First-principles data

Q: What does DFT-r2SCAN give for palladium platinum antimonide (Pd3Pt2Sb) in Cmmm?
A: The absorption of a small sphere in water (400 to 700 nm) is 15 μm²/μm³ and the absorption of a small sphere in water (700 to 1350 nm) is 3.8 μm²/μm³.

Task: estimate the r²SCAN+rVV10 with HSE06 band edges result for V(In) in ordered In0.25Al0.75Sb in P-43m.
Answer: zero phonon line (electron capture at charge -1) 0.87 eV, relaxation energy (electron capture at charge -1) 0.16 eV, mean phonon energy (electron capture at charge -1) 22 meV and emission peak if radiative (electron capture at charge -1) 0.71 eV

Q: What does r²SCAN+U+rVV10 give for potassium thallium manganese bromide (KTlMnBr4) in P21/m?
A: The field gradient Vzz (K) is 0.81 ×10²¹ V/m², the field gradient's asymmetry (K) is 0.96, the quadrupole coupling size (K) is 1.18 MHz, the highest NQR line (K) is 0.672 MHz, the field gradient Vzz (Tl) is -4.03 ×10²¹ V/m² and the field gradient's asymmetry (Tl) is 0.82.

Task: estimate the DFT-PBEsol result for gamma-tellurium dioxide (under +6.75% shear between [010] and [100]).
Answer: energy relative to the unstrained cell 6.181 meV/atom and shear stress 1.938 GPa